DFT results

Li$_{5}$Mg$_{7}$ (space group C2/m) | DFT-r2SCAN | width of hyperbolic range: 0.00 eV | mean interband ε2 from 800 to 2500 nm: 16